r2SCAN + spin-orbit coupling predicts that Co7 Ni2 (P-31m) has a total spin magnetisation (μ₀M_spin) of 1.73 T.
r2SCAN+D3(BJ) gives C₂₀H₁₀F₈O₄ (P-1) a harmonic average of the effective mass of holes over crystal directions of 2.963 m_e.
HSE06 + spin-orbit coupling predicts that Hg0.3125Zn0.6875S0.3125Se0.6875/GaAs0.625P0.1875Sb0.1875 on Ge(110) (remark: this method failed a lab check: barrier for electrons) has a band offset CBM(GaAs₀.₆₂₅P₀.₁₈₇₅Sb₀.₁₈₇₅) − CBM(Hg₀.₃₁₂₅Zn₀.₆₈₇₅S₀.₃₁₂₅Se₀.₆₈₇₅) of 0.539 eV.
r²SCAN predicts that B2 Mn1 Ru5 Zr2 (P4/mbm) has a net magnetization of 0.22 T and a spin polarisation at the Fermi level of 23 %.
r²SCAN predicts that Co1 F5 Sr1 (P2₁/c) has a formation energy of -3.1 eV per atom.
r²SCAN gives CaN2 (I4/mmm) a wavelength of the dip in reflectivity of 530 nm and a reflectance R(λ_dip) of 45 %.
r2SCAN+rVV10 predicts that Hg1 K2 Si1 Te4 (I-42m) has a shortest Si–Te bond length of 2.55 Å, a shortest Hg–Te bond length of 2.87 Å and a shortest K–Te bond length of 3.52 Å.
r²SCAN predicts that Li1 Pm1 Sm1 Zn1 (P4mm) has a local magnetic moment on Pm excluding 4f moments of 0.10 Bohr magnetons and a local magnetic moment on Sm excluding 4f moments of 0.05 Bohr magnetons.